First-principles data

At the r²SCAN level, Sr2Pt3Sn in R-3m shows a 300 K lattice-scattering resistivity in the basal plane of 29.91 uOhm cm, a phonon-limited electrical resistivity ρ_c at 300 K of 12.29 uOhm cm, a λ_e-ph of 0.451 and an electronic mean free path at T = 300 K of 6.898 nm.
According to r²SCAN+U, AlUTiO6 in P-31c has a maximum spin moment within an atomic sphere of 0.93 μB, a splitting between spin-up and spin-down bands averaged over the top 1 eV of filled states of 0.001 eV, an average spin splitting in the lowest 1 eV of unoccupied states of 0.016 eV and an energy by which the best altermagnetic configuration is favored over the best non-altermagnetic one of 0.6 meV per magnetic atom.
According to r²SCAN+rVV10, bcc W(110) deposited on HoAuSn(110) has a shortest distance across the interface of 2.74 angstrom and an interface dipole potential of 1.03 eV.
According to r²SCAN + spin-orbit coupling, hole carriers in Y2Si2O7 in P21/m has a thermopower S with 1e+18 carriers/cm³ at 900 K of 807 μV/K, a thermopower S with 1e+19 carriers/cm³ at 900 K of 608 μV/K, a thermopower S with 1e+20 carriers/cm³ at 900 K of 410 μV/K and a thermopower S with 1e+21 carriers/cm³ at 900 K of 218 μV/K.
According to r²SCAN+rVV10, C6H6CeNO8S in P-1 has an average electron effective mass of 13.00 m0.
According to r²SCAN, V2Ru5SiB2 in P4/mbm has an electric field gradient V_zz at B of -0.14 ×10²¹ V/m², an asymmetry parameter η of the B EFG tensor of 0.95, a B quadrupolar coupling magnitude of 0.142 MHz and a highest NQR transition frequency for B of 0.081 MHz.
According to r²SCAN, AgCuHgGeSe4 in Ama2 (uniaxial [100] strain of +2.4%) has a lattice constant a of 8.852 angstrom, a cell parameter along the b axis of 8.261 angstrom, a lattice parameter c of 11.01 angstrom, a density of 6.272 g cm⁻³, a mean nearest-neighbor separation of 2.448 angstrom and a shortest Hg nearest-neighbour distance of 2.581 angstrom.
At the r²SCAN level, Ti2NbP in Cmcm shows an average QTAIM atomic volume of Ti of 11.7 Å^3, an average QTAIM atomic volume of Nb of 19.1 Å^3 and an average QTAIM atomic volume of P of 19.7 Å^3.
At the HSE06 + spin-orbit coupling level, hole carriers in KTlCl4 in I41/a (remark: The holes are so heavy that they may hop rather than move in bands, which the calculation assumes) shows a thermopower S with 1e+18 carriers/cm³ at 300 K of 738 μV/K, a thermopower S with 1e+19 carriers/cm³ at 300 K of 540 μV/K, a thermopower S with 1e+20 carriers/cm³ at 300 K of 343 μV/K and a thermopower S with 1e+21 carriers/cm³ at 300 K of 157 μV/K.
At the r²SCAN level, Sr3SSe2 in Immm shows a density of 4.211 g cm⁻³, a mean nearest-neighbor separation of 3.074 angstrom, a lattice constant a of 4.378 angstrom, a cell parameter along the b axis of 6.203 angstrom, a lattice parameter c of 13.15 angstrom and an average distance from the Sr site to its 6 nearest neighbors of 3.099 angstrom.
At the PBEsol level, LaIr2Al2 in I4/mmm shows an elastic stiffness coefficient c33 of 183.0 GPa, an elastic stiffness coefficient c44 of 49.37 GPa, an isotropic Poisson ratio (VRH) of 0.308, a polycrystalline longitudinal elastic wave velocity v_l of 4.406 km/s, a polycrystalline shear wave velocity of 2.322 km/s and a Debye temperature derived from elastic moduli of 291.7 K.
According to r²SCAN, BiMgO(PO4) in P21/c (remark: without LO-TO splitting) has a highest-frequency Γ mode without LO–TO splitting of 1122 cm^-1.